Simulation summary

DFT-r2SCAN run on Al₄RuSr (Pmma) finished: imaginary part of the dielectric constant due to interband transitions at 3 eV = 14, imaginary part of the dielectric constant due to interband transitions at 5 eV = 8.9
DFT-r2SCAN run on Au₅MgSc₄ (P4/mmm) finished: imaginary part of the dielectric constant due to interband transitions at 3 eV = 7.5, imaginary part of the dielectric constant due to interband transitions at 5 eV = 7.7
DFT-r2SCAN run on V2WMn3 (P4/mmm) finished: imaginary part of the dielectric constant due to interband transitions at 3 eV = 22, imaginary part of the dielectric constant due to interband transitions at 5 eV = 12
DFT-r2SCAN run on SnIn₂ZnBa (I4mm) finished: imaginary part of the dielectric constant due to interband transitions at 0.5 eV = 69, imaginary part of the dielectric constant due to interband transitions at 0.75 eV = 28, imaginary part of the dielectric constant due to interband transitions at 1 eV = 24, imaginary part of the dielectric constant due to interband transitions at 1.25 eV = 27, imaginary part of the dielectric constant due to interband transitions at 1.5 eV = 27, imaginary part of the dielectric constant due to interband transitions at 2 eV = 28
DFT-r2SCAN run on Pt₂YSr (P4/mmm) finished: imaginary part of the dielectric constant due to interband transitions at 3 eV = 8.7, imaginary part of the dielectric constant due to interband transitions at 5 eV = 6.6
DFT-r2SCAN run on InGa6Sn2 (C2/m) finished: imaginary part of the dielectric constant due to interband transitions at 0.5 eV = 113, imaginary part of the dielectric constant due to interband transitions at 0.75 eV = 103, imaginary part of the dielectric constant due to interband transitions at 1 eV = 84, imaginary part of the dielectric constant due to interband transitions at 1.25 eV = 79, imaginary part of the dielectric constant due to interband transitions at 1.5 eV = 59, imaginary part of the dielectric constant due to interband transitions at 2 eV = 34
DFT-r2SCAN run on Sc₆CuS₅ (C2/m) finished: imaginary part of the dielectric constant due to interband transitions at 3 eV = 4.2, imaginary part of the dielectric constant due to interband transitions at 5 eV = 6.4
DFT-r2SCAN run on Zn₂Sc₃Y (Pmc2₁) finished: imaginary part of the dielectric constant due to interband transitions at 0.5 eV = 50, imaginary part of the dielectric constant due to interband transitions at 0.75 eV = 49, imaginary part of the dielectric constant due to interband transitions at 1 eV = 45, imaginary part of the dielectric constant due to interband transitions at 1.25 eV = 34, imaginary part of the dielectric constant due to interband transitions at 1.5 eV = 28, imaginary part of the dielectric constant due to interband transitions at 2 eV = 17
DFT-r2SCAN run on Ba4Pd2Au (I-42d) finished: imaginary part of the dielectric constant due to interband transitions at 0.5 eV = 36, imaginary part of the dielectric constant due to interband transitions at 0.75 eV = 28, imaginary part of the dielectric constant due to interband transitions at 1 eV = 28, imaginary part of the dielectric constant due to interband transitions at 1.25 eV = 18, imaginary part of the dielectric constant due to interband transitions at 1.5 eV = 16, imaginary part of the dielectric constant due to interband transitions at 2 eV = 7.5
r2SCAN+rVV10 run on PrSbTe (P4/nmm) finished: imaginary part of the dielectric constant due to interband transitions at 3 eV = 11, imaginary part of the dielectric constant due to interband transitions at 5 eV = 13
DFT-r2SCAN run on Zn₆CuRh₅ (Immm) finished: imaginary part of the dielectric constant due to interband transitions at 3 eV = 9.8, imaginary part of the dielectric constant due to interband transitions at 5 eV = 5.6
DFT-r2SCAN run on Hf₃N (P6₃22) finished: imaginary part of the dielectric constant due to interband transitions at 0.5 eV = 30, imaginary part of the dielectric constant due to interband transitions at 0.75 eV = 52, imaginary part of the dielectric constant due to interband transitions at 1 eV = 38, imaginary part of the dielectric constant due to interband transitions at 1.25 eV = 30, imaginary part of the dielectric constant due to interband transitions at 1.5 eV = 25, imaginary part of the dielectric constant due to interband transitions at 2 eV = 16
r2SCAN+rVV10 run on AlCuCaSr (R3m) finished: imaginary part of the dielectric constant due to interband transitions at 3 eV = 3.0, imaginary part of the dielectric constant due to interband transitions at 5 eV = 3.3
DFT-r2SCAN run on In₆Y₅Sr (Immm) finished: imaginary part of the dielectric constant due to interband transitions at 0.5 eV = 15, imaginary part of the dielectric constant due to interband transitions at 0.75 eV = 21, imaginary part of the dielectric constant due to interband transitions at 1 eV = 34, imaginary part of the dielectric constant due to interband transitions at 1.25 eV = 35, imaginary part of the dielectric constant due to interband transitions at 1.5 eV = 29, imaginary part of the dielectric constant due to interband transitions at 2 eV = 25
DFT-r2SCAN run on dihafnium nitride (Hf₂N) (P3̄m1) finished: imaginary part of the dielectric constant due to interband transitions at 3 eV = 10, imaginary part of the dielectric constant due to interband transitions at 5 eV = 7.6
DFT-r2SCAN run on RhMgBaSi (P4/nmm) finished: imaginary part of the dielectric constant due to interband transitions at 0.5 eV = 35, imaginary part of the dielectric constant due to interband transitions at 0.75 eV = 29, imaginary part of the dielectric constant due to interband transitions at 1 eV = 31, imaginary part of the dielectric constant due to interband transitions at 1.25 eV = 23, imaginary part of the dielectric constant due to interband transitions at 1.5 eV = 13, imaginary part of the dielectric constant due to interband transitions at 2 eV = 8.0
DFT-r2SCAN run on Sr2Ir3Ge (R-3m) finished: imaginary part of the dielectric constant due to interband transitions at 3 eV = 8.0, imaginary part of the dielectric constant due to interband transitions at 5 eV = 6.1
DFT-r2SCAN run on Heusler Pd2MnAl (Fm-3m) finished: imaginary part of the dielectric constant due to interband transitions at 0.5 eV = 9.6, imaginary part of the dielectric constant due to interband transitions at 0.75 eV = 5.8, imaginary part of the dielectric constant due to interband transitions at 1 eV = 7.0, imaginary part of the dielectric constant due to interband transitions at 1.25 eV = 7.8, imaginary part of the dielectric constant due to interband transitions at 1.5 eV = 7.6, imaginary part of the dielectric constant due to interband transitions at 2 eV = 6.6
DFT-r2SCAN run on Ag₂Pt₃ (I4/mmm) finished: imaginary part of the dielectric constant due to interband transitions at 3 eV = 10, imaginary part of the dielectric constant due to interband transitions at 5 eV = 4.4
DFT-r2SCAN run on AlPt₂Sc (Pmmm) finished: imaginary part of the dielectric constant due to interband transitions at 3 eV = 10, imaginary part of the dielectric constant due to interband transitions at 5 eV = 11
DFT-r2SCAN run on Ba2Ag2Au3 (Cmcm) finished: imaginary part of the dielectric constant due to interband transitions at 3 eV = 6.1, imaginary part of the dielectric constant due to interband transitions at 5 eV = 5.6
DFT-r2SCAN run on ZnAgY (P6₃/mmc) finished: imaginary part of the dielectric constant due to interband transitions at 0.5 eV = 56, imaginary part of the dielectric constant due to interband transitions at 0.75 eV = 57, imaginary part of the dielectric constant due to interband transitions at 1 eV = 30, imaginary part of the dielectric constant due to interband transitions at 1.25 eV = 16, imaginary part of the dielectric constant due to interband transitions at 1.5 eV = 18, imaginary part of the dielectric constant due to interband transitions at 2 eV = 8.3
DFT-r2SCAN run on InIr₂Y₃ (P4/mmm) finished: imaginary part of the dielectric constant due to interband transitions at 0.5 eV = 54, imaginary part of the dielectric constant due to interband transitions at 0.75 eV = 41, imaginary part of the dielectric constant due to interband transitions at 1 eV = 32, imaginary part of the dielectric constant due to interband transitions at 1.25 eV = 21, imaginary part of the dielectric constant due to interband transitions at 1.5 eV = 16, imaginary part of the dielectric constant due to interband transitions at 2 eV = 13
DFT-r2SCAN run on Sc4SiPSe2 (P2/m) finished: imaginary part of the dielectric constant due to interband transitions at 3 eV = 9.1, imaginary part of the dielectric constant due to interband transitions at 5 eV = 8.7